Computed values

ordered Cd₀.₇₅Zn₀.₂₅S₀.₅Te₀.₅ (space group P3m1)
functional: hybrid DFT (HSE06)
volume: 28.7 Å³/atom

LaCeH2Cl4 (space group P-6m2)
functional: r²SCAN+rVV10 shifted to the HSE06 gap
refractive index at 589 nm (across c): 1.84
refractive index at 589 nm (along c): 1.73